formula; space group; theory; calculated Eg (with SOC) [eV]
PuPtH6; R-3m, No. 166; r2SCAN; 0.00